Calculated properties

With r2SCAN with the coupling to phonons, we obtain for Y2NbRu2 (Fdd2) an electronic specific heat coefficient γ calculated with r2SCAN of 20.83 mJ/(mol K²).
With r2SCAN with the coupling to phonons, we obtain for Ac<sub>2</sub>PbSe (P4/mmm, #123) an electronic specific heat coefficient γ calculated with r2SCAN of 1.99 mJ/(mol K²).
With r2SCAN with the coupling to phonons, we obtain for Mo<sub>2</sub>Tc<sub>5</sub>Ge<sub>2</sub> (I4/mmm, #139) an electronic specific heat coefficient γ calculated with r2SCAN of 26.09 mJ/(mol K²).